Computed values

* monoclinic GaAlCl4 (P21/c), O at the Cl position (site 2 of 4), 1/16 substitution: rVV10 substitution energy 0.2 eV